Calculations on SrAlH5 [Pbcm] with r2SCAN yield an electron density of states mass of 0.84 m_e, an effective density of conduction states at 300 K of 1.9e+19 per cm³, a distance to the next conduction band of 0.52 eV, a hole mass of 0.65 m_e, a hole density of states mass of 0.68 m_e and an effective density of valence states at 300 K of 1.4e+19 per cm³.
Calculations on monoclinic CaTa$_2$O$_3$(PO$_4$)$_2$ [C2/c, No. 15] with r2SCAN yield an electron density of states mass of 4.8 m_e, an effective density of conduction states at 300 K of 2.7e+20 per cm³, a distance to the next conduction band of 0.00 eV, a hole mass of 4.4 m_e, a hole density of states mass of 4.1 m_e and an effective density of valence states at 300 K of 2.1e+20 per cm³.
With r2SCAN+U, we obtain for CsCeCu2Cl8 [C2/m] an electron density of states mass of 4.6 m_e, an effective density of conduction states at 300 K of 2.5e+20 per cm³, a distance to the next conduction band of its spin of 0.02 eV, a hole density of states mass of 21 m_e, an effective density of valence states at 300 K of 2.4e+21 per cm³ and a distance to the next valence band of its spin of 0.69 eV.
With r2SCAN, we obtain for rhombohedral Fr$_2$Cu$_3$ZrF$_{12}$ [R-3m, No. 166] an electron density of states mass of 3.9 m_e, an effective density of conduction states at 300 K of 1.9e+20 per cm³, a distance to the next conduction band of its spin of 0.75 eV, a distance to the conduction bottom of the other spin of 0.49 eV, a hole mass of 12 m_e and a hole density of states mass of 7.5 m_e.
With r2SCAN+rVV10, we obtain for monoclinic KTl$_2$InBr$_4$ [P2/m, No. 10] an electron density of states mass of 0.49 m_e, an effective density of conduction states at 300 K of 8.6e+18 per cm³, a distance to the next conduction band of 0.25 eV, a hole mass of 0.37 m_e, a hole density of states mass of 0.52 m_e and an effective density of valence states at 300 K of 9.4e+18 per cm³.
With r2SCAN+U, we obtain for monoclinic Sr$_3$NiScO$_6$ [C2/c, No. 15] an electron density of states mass of 5.5 m_e, an effective density of conduction states at 300 K of 3.2e+20 per cm³, a distance to the next conduction band of its spin of 0.00 eV, a distance to the conduction bottom of the other spin of 1.54 eV, a hole mass of 4.1 m_e and a hole density of states mass of 4.4 m_e.
Calculations on monoclinic C$_4$H$_{16}$CoN$_{11}$O$_3$ [C2/c, No. 15] with r2SCAN+rVV10 yield an electron density of states mass of 16 m_e, an effective density of conduction states at 300 K of 1.5e+21 per cm³, a distance to the next conduction band of 0.00 eV, a hole mass of 7.6 m_e, a hole density of states mass of 14 m_e and an effective density of valence states at 300 K of 1.4e+21 per cm³.
With r2SCAN+rVV10, we obtain for tetragonal K$_2$Li$_2$TeSe [P4mm, No. 99] an electron density of states mass of 0.30 m_e, an effective density of conduction states at 300 K of 4.1e+18 per cm³, a distance to the next conduction band of 0.81 eV, a hole mass of 1.1 m_e, a hole density of states mass of 4.9 m_e and an effective density of valence states at 300 K of 2.7e+20 per cm³.
With r2SCAN+rVV10, we obtain for monoclinic C$_{15}$H$_{20}$Cl$_2$NRh [P2$_1$/m, No. 11] an electron density of states mass of 6.9 m_e, an effective density of conduction states at 300 K of 4.5e+20 per cm³, a distance to the next conduction band of 0.00 eV, a hole mass of 27 m_e, a hole density of states mass of 15 m_e and an effective density of valence states at 300 K of 1.5e+21 per cm³.
Calculations on K5TlF8 [I-4] with r2SCAN yield an electron density of states mass of 1.1 m_e, an effective density of conduction states at 300 K of 3e+19 per cm³, a distance to the next conduction band of 4.76 eV, a hole mass of 13 m_e, a hole density of states mass of 31 m_e and an effective density of valence states at 300 K of 4.2e+21 per cm³.
With r2SCAN, we obtain for monoclinic Sr$_2$CmRuO$_6$ [P2$_1$/c, No. 14] an electron density of states mass of 0.58 m_e, an effective density of conduction states at 300 K of 1.1e+19 per cm³, a distance to the next conduction band of its spin of 0.00 eV, a distance to the conduction bottom of the other spin of 2.52 eV, a hole mass of 1.2 m_e and a hole density of states mass of 1.0 m_e.
With r2SCAN, we obtain for monoclinic Li$_3$Tm$_2$ScSe$_6$ [C2/m, No. 12] an electron density of states mass of 1.2 m_e, an effective density of conduction states at 300 K of 3.4e+19 per cm³, a distance to the next conduction band of 0.42 eV, a hole mass of 0.81 m_e, a hole density of states mass of 2.7 m_e and an effective density of valence states at 300 K of 1.1e+20 per cm³.
Calculations on C4H4N2O2 [Pbca] with r2SCAN+rVV10 yield an electron density of states mass of 2.4 m_e, an effective density of conduction states at 300 K of 9.6e+19 per cm³, a distance to the next conduction band of 0.14 eV, a hole mass of 3.9 m_e, a hole density of states mass of 5.3 m_e and an effective density of valence states at 300 K of 3e+20 per cm³.
With r2SCAN, we obtain for CsK3Zn2Sn2 [Pm] an electron density of states mass of 1.1 m_e, an effective density of conduction states at 300 K of 3e+19 per cm³, a distance to the next conduction band of 0.70 eV, a hole mass of 1.7 m_e, a hole density of states mass of 3.0 m_e and an effective density of valence states at 300 K of 1.3e+20 per cm³.
With r2SCAN+rVV10, we obtain for Rb6O2BrCl [Cmmm] an electron density of states mass of 0.38 m_e, an effective density of conduction states at 300 K of 5.8e+18 per cm³, a distance to the next conduction band of 1.46 eV, a hole mass of 1.6 m_e, a hole density of states mass of 3.4 m_e and an effective density of valence states at 300 K of 1.6e+20 per cm³.
With r2SCAN, we obtain for monoclinic SmPuN$_2$Br [P2$_1$/m, No. 11] an electron density of states mass of 11 m_e, an effective density of conduction states at 300 K of 9.3e+20 per cm³, a distance to the next conduction band of its spin of 0.01 eV, a hole mass of 3.6 m_e, a hole density of states mass of 5.8 m_e and an effective density of valence states at 300 K of 3.5e+20 per cm³.
Calculations on orthorhombic SrAg$_3$F$_6$ [Cmmm, No. 65] with r2SCAN yield an electron density of states mass of 21 m_e, an effective density of conduction states at 300 K of 2.3e+21 per cm³, a distance to the next conduction band of its spin of 1.55 eV, a hole mass of 7.9 m_e, a hole density of states mass of 8.1 m_e and an effective density of valence states at 300 K of 5.8e+20 per cm³.
Calculations on RbIn2AcCl6 [R3] with r2SCAN+rVV10 yield an electron density of states mass of 4.1 m_e, an effective density of conduction states at 300 K of 2.1e+20 per cm³, a distance to the next conduction band of 0.21 eV, a hole mass of 3.6 m_e, a hole density of states mass of 3.9 m_e and an effective density of valence states at 300 K of 1.9e+20 per cm³.
Calculations on monoclinic C$_5$H$_{12}$F$_5$N$_2$P [Cc, No. 9] with r2SCAN+rVV10 yield an electron density of states mass of 8.3 m_e, an effective density of conduction states at 300 K of 6e+20 per cm³, a distance to the next conduction band of 0.05 eV, a hole mass of 7.3 m_e, a hole density of states mass of 6.4 m_e and an effective density of valence states at 300 K of 4e+20 per cm³.
With r2SCAN+rVV10, we obtain for orthorhombic Ba$_2$InAsS$_5$ [Cmc2$_1$, No. 36] an electron density of states mass of 1.8 m_e, an effective density of conduction states at 300 K of 6.1e+19 per cm³, a distance to the next conduction band of 0.00 eV, a hole mass of 0.98 m_e, a hole density of states mass of 2.6 m_e and an effective density of valence states at 300 K of 1e+20 per cm³.
With r2SCAN, we obtain for monoclinic TlCr$_3$Se$_5$ [C2/m, No. 12] an electron density of states mass of 2.0 m_e, an effective density of conduction states at 300 K of 6.8e+19 per cm³, a distance to the next conduction band of its spin of 0.05 eV, a distance to the conduction bottom of the other spin of 0.08 eV, a hole mass of 3.0 m_e and a hole density of states mass of 1.9 m_e.
With r2SCAN, we obtain for hexagonal GdHS [P6$_3$/mmc, No. 194] an electron density of states mass of 0.53 m_e, an effective density of conduction states at 300 K of 9.7e+18 per cm³, a distance to the next conduction band of its spin of 0.33 eV, a hole mass of 0.37 m_e, a hole density of states mass of 0.63 m_e and an effective density of valence states at 300 K of 1.3e+19 per cm³.
Calculations on triclinic YTa$_3$O$_9$ [P1, No. 1] with r2SCAN yield an electron density of states mass of 1.3 m_e, an effective density of conduction states at 300 K of 3.5e+19 per cm³, a distance to the next conduction band of 0.07 eV, a hole mass of 7.6 m_e, a hole density of states mass of 12 m_e and an effective density of valence states at 300 K of 1.1e+21 per cm³.
With r2SCAN, we obtain for Li3UV2S6 [C2/m] an electron density of states mass of 5.3 m_e, an effective density of conduction states at 300 K of 3.1e+20 per cm³, a distance to the next conduction band of its spin of 0.08 eV, a distance to the conduction bottom of the other spin of 0.61 eV, a hole mass of 2.9 m_e and a hole density of states mass of 4.3 m_e.